crystal	symmetry	method	result
rock salt europium telluride	-	GGA-PBEsol	unit cell volume 259.1 Å³; number of atoms in the cell 8
La<sub>2</sub>AgCuSi<sub>2</sub>	No. 187	MACE-MPA-0 (machine-learned potential)	unit cell volume (6 atoms) 137.0 Å³